1. trigonal KTlS (#156): HSE06 hybrid DFT theoretical bandgap energy 2.20 eV